Formula & Space group & Case & Functional & Remark & Result \\
\hline
Hf3NbCN3 & Pmm2 & - & HSE06 & doubtful: the k-mesh, or the interpolation on it, may be too coarse & density of states within about 0.2 eV of the Fermi energy 0.237 states/eV per atom \\
Ti4SiBi2 & I4/mcm & (101) surface plane, 8.9 Å thick film & r²SCAN & - & density of states within about 0.2 eV of the Fermi energy 1.073 states/eV per atom \\
HfIr2B2 & I4/mmm & lattice parameters set to HfCo2B2 values & r2SCAN+rVV10 & - & density of states within about 0.2 eV of the Fermi energy 0.351 states/eV per atom \\
LaZrCo2Si2 & P-3m1 & (0001) in-plane biaxial strain of -3% & r²SCAN & - & density of states within about 0.2 eV of the Fermi energy 0.844 states/eV per atom; energy relative to the unstrained structure 21.55 meV atom⁻¹; average of the two in-plane principal stresses (tension taken as positive) -6.166 GPa \\
La2Ge2Se & R-3m & - & HSE06 & - & density of states within about 0.2 eV of the Fermi energy 0.258 states/eV per atom \\
HfIrAl & F-43m & - & vdW-DF2 & - & density of states within about 0.2 eV of the Fermi energy 1.882 states/eV per atom; mean Fermi velocity ⟨vF⟩ 1.788 10⁵ m/s \\
B2 CoGa & Pm-3m & +3.6% uniaxial strain along [001] & LDA & - & density of states within about 0.2 eV of the Fermi energy 0.538 states/eV per atom; mean Fermi velocity ⟨vF⟩ 3.231 10⁵ m/s; energy relative to the unstrained structure 1.347 meV atom⁻¹; uniaxial stress σ (positive in tension) 1.657 GPa \\
NiRuCu3 & Imm2 & +3.38% shear, axes [010] and [100] & r²SCAN & - & density of states within about 0.2 eV of the Fermi energy 0.879 states/eV per atom; energy relative to the unstrained structure 5.180 meV atom⁻¹; shear stress 4.175 GPa \\
MgZrCo & Cmcm & P = 9 GPa & HSE06 & - & density of states within about 0.2 eV of the Fermi energy 0.483 states/eV per atom \\
AuZnAs & P63mc & - & HSE06 & - & density of states within about 0.2 eV of the Fermi energy 0.082 states/eV per atom \\
alpha-VIr & Cmmm & +1.2% axial strain in the [010] direction & MS2 & - & density of states within about 0.2 eV of the Fermi energy 0.535 states/eV per atom; mean Fermi velocity ⟨vF⟩ 2.982 10⁵ m/s \\
MgCu4In & F-43m & on the lattice of YCu4In & LDA & - & density of states within about 0.2 eV of the Fermi energy 0.476 states/eV per atom \\